Calculated properties

When tetragonal Pt2Au4Ge (I4/mmm) is calculated with G0W0@r2SCAN, the lifetime of electrons at 2 eV by G0W0 is 12.7 fs, the inelastic mean free path of electrons at 2 eV by G0W0 is 13.8 nm, the inelastic mean free path of electrons at 5 eV by G0W0 is 2.7 nm, the lifetime of holes at 2 eV by G0W0 is 13.7 fs and the inelastic mean free path of holes at 2 eV by G0W0 is 3.8 nm. We ran r2SCAN+rVV10 on FeAl6 (100) [Cmcm] on a molybdenum disulfide (0001) [R3m] substrate, lattice match 2 (remark: this method failed a lab check: work of separation) and found that its work of separation is 0.694 J/m². We ran r²SCAN on trigonal Ba3Bi2TeO9 (0001) (P-3c1) (terminated by half a layer of Te, with 3 O beneath, from the bulk band edges) and found that its surface electron affinity is 1.63 eV. When orthorhombic Nb5Mo3 (Cmmm) is calculated with r²SCAN, the volume is 17.0 Å³ per atom. When tetragonal Sr2Ti2O5 (P4/mmm) (double counting: following, bands: r2scan, kelvin: 600, wavelength: 633) is calculated with r2SCAN+DMFT at 600 K with no U on the anions, paramagnetic, from the conductivity under 0.5 eV, the plasma energy of the conductivity under 0.5 eV by DMFT is 2.96 eV. When calcite-type InBO3 (R-3c) (+1% uniaxial strain along [1-100]) is calculated with LDA (remark: doubtful), the hole mass (harmonic mean over directions) is 1.460 m_e. When trigonal RbMgCrCl6 (P312) is calculated with r2SCAN+U+rVV10, the site moments (Cr) is 2.75 μB. We ran PBEsol on Pt2Cu3 (C2/m) and found that its energy of formation is -0.10 eV per atom. When triclinic C30H24N4O2 (P1) is calculated with r2SCAN+rVV10, the mean electron mass is 9.60 electron masses. When a Ge atom occupying an O lattice site (next to 1 Zr) in K2NiF4-type Ba2ZrO4 (1 in 20) is calculated with LDA (remark: doubtful: it includes the strain energy of another functional's geometry), the substitution energy is 8.70 eV. When Sr5Te4Se (I4/mmm) is calculated with r2SCAN+rVV10, the rms displacement along one axis at 298 K (Sr) is 0.108 Å, the rms displacement along one axis at 298 K (Te) is 0.102 Å and the rms displacement along one axis at 298 K (Se) is 0.111 Å. We ran HSE06 + spin-orbit coupling on tetragonal BaMgBiF (P4/nmm) and found that its undoped Seebeck coefficient (a, 600 K) is 9 μV/K, its undoped Seebeck coefficient (a, 900 K) is -11 μV/K, its undoped Seebeck coefficient (c, 600 K) is -906 μV/K and its undoped Seebeck coefficient (c, 900 K) is -688 μV/K. When orthorhombic Cs2AgSb (Cmcm) is calculated with r2SCAN+rVV10, the nearest neighbours (Ag–Sb) is 2.69 Å and the nearest neighbours (Cs–Ag) is 3.88 Å. When orthorhombic Hf3GaC (011) (Cmcm) is calculated with r²SCAN, the work function is 3.73 eV. We ran r²SCAN on orthorhombic TaNb5Ru6 (Immm) and found that its absorption of a small sphere in water (400 to 700 nm) is 7.4 μm²/μm³ and its absorption of a small sphere in water (700 to 1350 nm) is 3.1 μm²/μm³. We ran r²SCAN on V9Fe3Ga4 (Pm) and found that its energy of formation is -0.20 eV per atom. When a Cd-site vacancy in tetragonal MgCdSi2As4 (I-4) is calculated with HSE06, the transition level above valence band (-1/-2) is 0.65 eV and the transition level below conduction band (-1/-2) is 1.23 eV. We ran r2SCAN+rVV10 on copper indium diselenide (110) [I-42d] on indium phosphide (110) [F-43m] (remark: this method missed its lab check) and found that its conduction offset (film less substrate) is -0.49 eV. We ran r²SCAN on hexagonal AuNbS2 (P63/mmc) and found that its volume is 18.8 Å³ per atom. When Sm3SbO3 (C2/m) is calculated with r²SCAN, the distance to the next valence band is 0.04 eV. We ran r²SCAN on Hf3O3N2 (Cm) and found that its electrons per atom (filled shells, Hf 5d) is 1.8, its band centre from the valence band top (filled shells, Hf 5d) is -3.46 eV, its electrons per atom (filled shells, O 2p) is 4.9, its band centre from the valence band top (filled shells, O 2p) is -3.73 eV, its electrons per atom (filled shells, N 2p) is 4.2 and its band centre from the valence band top (filled shells, N 2p) is -1.67 eV. When hexagonal DyPtIn (P-62m) is calculated with r²SCAN (remark: 4f moments left out), the net moment is 0.00 μB per atom. We ran HSE06 on tetragonal MgPtPd2 (P4/mmm) (-2% biaxial strain in the (001) plane) and found that its lowest optical phonon at the zone centre (negative if imaginary) is 126.5 cm⁻¹. We ran PBEsol on HfMnAu4 (P4/mmm) and found that its lowest optical phonon at the zone centre (negative if imaginary) is 58.47 cm⁻¹.